DFT results

| crystal | space group | theory | result |
|---|---|---|---|
| Na3PbF6 | R3 | r2SCAN | conventional cell volume (hexagonal axes) 438.9 Å³; number of atoms in the cell 30 |
| Ba2CdB2O6 | C2/m | SevenNet-0 (machine-learned potential) | conventional cell volume 315.0 Å³; number of atoms in the cell 22 |